According to PBE+D3, chlorargyrite (silver(I) chloride) (remark: doubtful) has a unit cell volume (Z = 4) of 169.1 Å³.

According to DFT-r2SCAN, La2PtGe2 (C2/m) has a unit-cell volume (Z = 4) of 493.8 Å³.

At the DFT-r2SCAN level, β′-AgZn (Pm-3m) shows a unit cell volume (2 atoms) of 31.06 Å³.

According to DFT-PBE, In<sub>6</sub>SbAs<sub>2</sub>P<sub>3</sub> (P31m) has a unit cell volume (Z = 1) of 348.5 Å³.

According to DFT-r2SCAN, wolframite InTaO4 (P2/c) has a conventional cell volume of 145.9 Å³ and a number of formula units Z of 2.

At the DFT-r2SCAN level, Pd<sub>13</sub>Sn<sub>2</sub> (P-1) shows a unit cell volume of 231.9 Å³ and a number of formula units Z of 1.

According to DFT (LDA), TiNiSb (F-43m) has a volume of the conventional unit cell of 197.1 Å³ and a number of atoms in the cell of 12.

According to MACE-MPA-0 (machine-learned potential), ScZr<sub>3</sub>Co<sub>8</sub> (R3m) has a cell volume V (hexagonal axes, Z = 3) of 498.1 Å³.

At the DFT-PBEsol level, CaGa<sub>2</sub>SiN<sub>4</sub> (I-42m) shows a unit cell volume of 186.3 Å³ and a number of atoms in the cell of 16.

According to PET-OMAD-S (machine-learned potential), Ga4Cl7 (R-3m) has a cell volume (hexagonal axes) of 1720 Å³, a number of atoms in the cell of 66 and a volume per atom of 26.06 Å³.

At the DFT-r2SCAN level, NbVW (P-3m1) shows a cell volume (Z = 2) of 94.02 Å³.

At the PET-OMat-S (machine-learned potential) level, Al5P2As3 (Cm) shows a cell volume V of 448.4 Å³, a number of atoms in the cell of 20 and a volume per atom of 22.42 Å³.

At the DFT-r2SCAN level, Ta3Ni4P4 (Pm) shows a unit-cell volume (11 atoms) of 147.9 Å³.

According to GFN1-xTB (tight binding), Al3InPAs3 (Pmm2) has a cell volume of 180.2 Å³ and a number of formula units Z of 1.

At the PET-OMat-S (machine-learned potential) level, Yb<sub>3</sub>AuIn<sub>3</sub>Ge<sub>2</sub> (P-62m) shows a cell volume V of 202.9 Å³ and a number of formula units Z of 1.

At the r2SCAN+rVV10 level, CaSnSe<sub>2</sub> (I4<sub>1</sub>/amd) shows a unit cell volume of 424.8 Å³, a number of formula units Z of 4 and a volume per atom of 26.55 Å³.

At the DFT-PBE level, germanium oxide (R32) shows a volume of the conventional unit cell (hexagonal axes) of 525.2 Å³ and a number of formula units Z of 9.

At the DFT-r2SCAN level, Mg<sub>2</sub>Pd<sub>6</sub>B (Fm-3m) shows a cell volume (Z = 4) of 522.7 Å³.

According to DFT-PBE, NbNiB2 (Pnma) has a cell volume V of 155.0 Å³ and a number of formula units Z of 4.

According to PBE+U, RbMgVF<sub>6</sub> (Imma) has a volume of the conventional unit cell (Z = 4) of 574.2 Å³.

According to DFT-PBEsol, wolframite-type zinc tungsten oxide has a unit-cell volume (12 atoms) of 131.6 Å³.

According to r2SCAN+U, Cu<sub>2</sub>Ta<sub>3</sub>NbO<sub>11</sub> (P2<sub>1</sub>) has a unit cell volume of 419.2 Å³, a number of atoms in the cell of 34 and a volume per atom of 12.33 Å³.

At the DFT-PBE level, CdZn (P-6m2) shows a conventional cell volume of 38.01 Å³ and a number of atoms in the cell of 2.

At the DFT-r2SCAN level, PdNiSi (F-43m) shows a cell volume V of 171.1 Å³, a number of formula units Z of 4 and a volume per atom of 14.26 Å³.

According to DFT-r2SCAN, YRuGe (P-62m) has a unit cell volume (Z = 3) of 165.0 Å³.

According to HSE06+D3(BJ), SiSe2 (I-42d) has a cell volume V of 288.9 Å³ and a number of formula units Z of 4.

At the DFT-r2SCAN level, Nb16N17 (Pmm2) shows a unit-cell volume (Z = 2) of 724.7 Å³ and a volume per atom of 10.98 Å³.

According to DFT-PBEsol, tantalum mononitride (P6<sub>3</sub>/mmc) has a conventional cell volume (Z = 2) of 41.86 Å³ and a volume per atom of 10.47 Å³.

At the PET-OMat-S (machine-learned potential) level, Hg6S3Se2Te (R3m) shows a volume of the conventional unit cell (hexagonal axes, 36 atoms) of 1075 Å³.

At the r2SCAN+rVV10 level, ZnInAlTe<sub>4</sub> (I-4) shows a volume of the conventional unit cell (14 atoms) of 451.2 Å³.

According to BEEF-vdW, PdIn2 (Fm-3m) has a unit cell volume of 281.0 Å³, a number of formula units Z of 4 and a volume per atom of 23.42 Å³.

At the PET-OMAD-S (machine-learned potential) level, TiTa2Nb2N5 (I4/mmm) shows a cell volume of 205.4 Å³, a number of formula units Z of 2 and a volume per atom of 10.27 Å³.